First-principles data

| compound | symmetry | system | theory | remark | result |
|---|---|---|---|---|---|
| tetragonal thulium oxyiodide (TmOI) | P4/nmm, no. 129 | iodine vacancy, under the most favorable growth conditions for the defect | r²SCAN+rVV10 with HSE06 band edges | - | energy of formation for net charge +1 with the electron chemical potential at the VBM -2.32 eV; energy of formation for net charge 0 with the electron chemical potential at the VBM 0.94 eV; energy of formation for net charge -1 with the electron chemical potential at the VBM 4.84 eV |
| rhombohedral Li8Nb7O24Ta | R3, no. 146 | magnesium incorporated on the lithium sublattice, Wyckoff position 9b at (0.17, 0.83, 0.33), most favourable chemical potential limit for the defect | r²SCAN with HSE06 band edges | further charges may be stable | energy of formation for net charge +1 with the electron chemical potential at the VBM -3.93 eV |
| orthorhombic AgRbSe4 | P2_12_12_1, no. 19 | bromine incorporated on the selenium sublattice, Wyckoff position 4a at (0.19, 0.86, 0.1), chemical potentials most favourable to the defect | r²SCAN+rVV10 with HSE06 band edges | - | energy of formation for net charge +1 with the electron chemical potential at the VBM 0.59 eV; energy of formation for net charge 0 with the electron chemical potential at the VBM 1.27 eV; energy of formation for net charge -1 with the electron chemical potential at the VBM 2.25 eV |
| CaCuSb | P63/mmc | interstitial Cu, in the growth that favours it most | r²SCAN with HSE06 band edges | - | energy of formation for net charge +1 with the electron chemical potential at the VBM 1.46 eV; energy of formation for net charge 0 with the electron chemical potential at the VBM 1.74 eV |
| cubic Se7TeZn8 | F-43m, no. 216 | antisite selenium on the tellurium sublattice, under the most favorable growth conditions for the defect | r²SCAN with HSE06 band edges | Its formation energy is below zero at every Fermi level, so either the crystal takes up this defect in bulk, or a competing phase that would limit it isn't listed | energy of formation for net charge 0 with the electron chemical potential at the VBM -0.25 eV |
| orthorhombic BBaO4Sb | Pnma, no. 62 | silicon incorporated on the boron sublattice, under the most favorable growth conditions for the defect | r²SCAN with HSE06 band edges | - | energy of formation for net charge +1 with the electron chemical potential at the VBM -0.57 eV; energy of formation for net charge 0 with the electron chemical potential at the VBM 2.08 eV; energy of formation for net charge -1 with the electron chemical potential at the VBM 6.64 eV |
| AgScP2S6 | P-31c | Br on S's site, in the growth that favours it most | r²SCAN+rVV10 with HSE06 band edges | further charges may be stable | energy of formation for net charge +1 with the electron chemical potential at the VBM 0.05 eV; energy of formation for net charge 0 with the electron chemical potential at the VBM 1.62 eV; energy of formation for net charge -1 with the electron chemical potential at the VBM 3.18 eV |
| antiperovskite Ca3SnO | Pm-3m | O vacancy, in the growth that favours it most | r²SCAN with HSE06 band edges | further charges may be stable | energy of formation for net charge +1 with the electron chemical potential at the VBM 0.39 eV; energy of formation for net charge 0 with the electron chemical potential at the VBM 0.38 eV |
| triclinic AlGa7O12 | P-1, no. 2 | chlorine incorporated on the oxygen sublattice, 2i site, fractional coordinates 0.2, 0.47, 0.7, growth regime where this defect forms most readily | r²SCAN with HSE06 band edges | further charges may be stable | energy of formation for net charge +1 with the electron chemical potential at the VBM -1.79 eV; energy of formation for net charge 0 with the electron chemical potential at the VBM 2.55 eV |
| monoclinic N2PtS2 | C2/m, no. 12 | silicon incorporated on the nitrogen sublattice, in equilibrium with the host's decomposition products | r²SCAN+rVV10 with HSE06 band edges | - | energy of formation for net charge +3 with the electron chemical potential at the VBM 4.63 eV; energy of formation for net charge +2 with the electron chemical potential at the VBM 4.68 eV; energy of formation for net charge +1 with the electron chemical potential at the VBM 4.34 eV; energy of formation for net charge 0 with the electron chemical potential at the VBM 6.24 eV; energy of formation for net charge -1 with the electron chemical potential at the VBM 8.35 eV |
| Ca2PtSnO6 | P21/c | Sn on Pt's site, in the growth that favours it most | r²SCAN with HSE06 band edges | Its formation energy is below zero at every Fermi level, so either the crystal takes up this defect in bulk, or a competing phase that would limit it isn't listed | energy of formation for net charge +1 with the electron chemical potential at the VBM -0.44 eV; energy of formation for net charge 0 with the electron chemical potential at the VBM -0.33 eV |
| LiBeN | P21/c | Mg on Li's site, in the growth that favours it most | r²SCAN with HSE06 band edges | further charges may be stable | energy of formation for net charge +1 with the electron chemical potential at the VBM -1.82 eV |
| monoclinic BrHORb2 | P2_1/m, no. 11 | rubidium interstitial, under the most favorable growth conditions for the defect | r²SCAN+rVV10 with HSE06 band edges | - | energy of formation for net charge +1 with the electron chemical potential at the VBM -2.48 eV; energy of formation for net charge 0 with the electron chemical potential at the VBM 2.39 eV |
| triclinic AsBaF7 | P-1, no. 2 | fluorine vacancy, 2i site, fractional coordinates 0.29, 0.58, 0.6, growth regime where this defect forms most readily | r²SCAN with HSE06 band edges | further charges may be stable | energy of formation for net charge +1 with the electron chemical potential at the VBM -3.04 eV |
| cubic Cd3Te4Zn | P-43m, no. 215 | neodymium incorporated on the cadmium sublattice, under the most favorable growth conditions for the defect | r²SCAN+rVV10 with HSE06 band edges | - | energy of formation for net charge +1 with the electron chemical potential at the VBM 0.42 eV; energy of formation for net charge 0 with the electron chemical potential at the VBM 2.12 eV; energy of formation for net charge -1 with the electron chemical potential at the VBM 4.35 eV |
| monoclinic Cu3Ga3Se2Te4 | C2, no. 5 | fluorine incorporated on the tellurium sublattice, 4c site at fractional coordinates (0.08, 0.75, 0.09), growth optimized for forming this defect | r²SCAN+rVV10 with HSE06 band edges | - | energy of formation for net charge +1 with the electron chemical potential at the VBM 1.41 eV; energy of formation for net charge -1 with the electron chemical potential at the VBM 2.59 eV |